{"compound": "melt-quenched amorphous As0.31Te0.69", "method": "r2SCAN+rVV10", "remark": "a learned potential made the glass; its conductivities tend to be high", "Cahill–Pohl κ_min at 300 K [W/(m·K)]": 0.25, "Cahill-Pohl lower limit to the thermal conductivity at high T [W/(m·K)]": 0.25, "v_L [km/s]": 2.21, "transverse speed of sound [km/s]": 1.21}
{"compound": "amorphous Hf40Ta23Te37 oxide", "method": "r2SCAN+rVV10", "remark": "a learned potential made the glass", "Cahill–Pohl κ_min at 300 K [W/(m·K)]": 0.74, "Cahill-Pohl lower limit to the thermal conductivity at high T [W/(m·K)]": 0.79, "v_L [km/s]": 3.91, "transverse speed of sound [km/s]": 2.19}
{"compound": "melt-quenched amorphous La0.64Ti0.36O1.68", "method": "r2SCAN+rVV10", "remark": "a learned potential made the glass", "Cahill–Pohl κ_min at 300 K [W/(m·K)]": 0.83, "Cahill-Pohl lower limit to the thermal conductivity at high T [W/(m·K)]": 0.92, "v_L [km/s]": 4.94, "transverse speed of sound [km/s]": 2.49}
{"compound": "melt-quenched amorphous Si-N-H (33.2 at.% N and 0.2 at.% H, balance Si, ρ = 2.9 g/cm³)", "method": "r2SCAN+rVV10", "remark": "a learned potential made the glass", "Cahill–Pohl κ_min at 300 K [W/(m·K)]": 1.4, "Cahill-Pohl lower limit to the thermal conductivity at high T [W/(m·K)]": 1.8, "v_L [km/s]": 8.87, "transverse speed of sound [km/s]": 4.90}
{"compound": "melt-quenched amorphous Hf0.72W0.28O2.28", "method": "r2SCAN+rVV10", "remark": "a learned potential made the glass", "Cahill–Pohl κ_min at 300 K [W/(m·K)]": 0.80, "Cahill-Pohl lower limit to the thermal conductivity at high T [W/(m·K)]": 0.87, "v_L [km/s]": 4.21, "transverse speed of sound [km/s]": 2.30}
{"compound": "amorphous Sn70Ge30 oxide", "method": "r2SCAN+rVV10", "remark": "a learned potential made the glass", "Cahill–Pohl κ_min at 300 K [W/(m·K)]": 0.90, "Cahill-Pohl lower limit to the thermal conductivity at high T [W/(m·K)]": 1.0, "v_L [km/s]": 4.82, "transverse speed of sound [km/s]": 2.53}
{"compound": "melt-quenched amorphous Ag0.25Te0.66Se0.09", "method": "r2SCAN+rVV10", "remark": "a learned potential made the glass; its conductivities tend to be high", "Cahill–Pohl κ_min at 300 K [W/(m·K)]": 0.30, "Cahill-Pohl lower limit to the thermal conductivity at high T [W/(m·K)]": 0.30, "v_L [km/s]": 2.60, "transverse speed of sound [km/s]": 1.30}
{"compound": "melt-quenched amorphous In0.12As0.26Te0.62", "method": "r2SCAN+rVV10", "remark": "a learned potential made the glass; its conductivities tend to be high", "Cahill–Pohl κ_min at 300 K [W/(m·K)]": 0.25, "Cahill-Pohl lower limit to the thermal conductivity at high T [W/(m·K)]": 0.25, "v_L [km/s]": 2.28, "transverse speed of sound [km/s]": 1.22}
{"compound": "melt-quenched amorphous Nb0.66Ta0.13Zn0.08Te0.13O2.315", "method": "r2SCAN+rVV10", "remark": "a learned potential made the glass", "Cahill–Pohl κ_min at 300 K [W/(m·K)]": 0.78, "Cahill-Pohl lower limit to the thermal conductivity at high T [W/(m·K)]": 0.85, "v_L [km/s]": 4.26, "transverse speed of sound [km/s]": 2.40}
{"compound": "melt-quenched amorphous silicon oxynitride (N/(N+O) = 0.21)", "method": "r2SCAN+rVV10", "remark": "a learned potential made the glass", "Cahill–Pohl κ_min at 300 K [W/(m·K)]": 1.1, "Cahill-Pohl lower limit to the thermal conductivity at high T [W/(m·K)]": 1.3, "v_L [km/s]": 6.47, "transverse speed of sound [km/s]": 3.90}
{"compound": "amorphous Ta74Zr26 oxide", "method": "r2SCAN+rVV10", "remark": "a learned potential made the glass", "Cahill–Pohl κ_min at 300 K [W/(m·K)]": 0.83, "Cahill-Pohl lower limit to the thermal conductivity at high T [W/(m·K)]": 0.90, "v_L [km/s]": 4.37, "transverse speed of sound [km/s]": 2.36}